First-principles data

formula, symmetry, method, result
o-phosphoric anhydride, -, MACE-MPA-0 (machine-learned potential), cell volume (56 atoms) 770.8 Å³; volume per atom 13.77 Å³
Sn1 Ti2, P6₃/mmc, r2SCAN+SOC, volume of the conventional unit cell (Z = 2) 108.8 Å³; volume per atom 18.13 Å³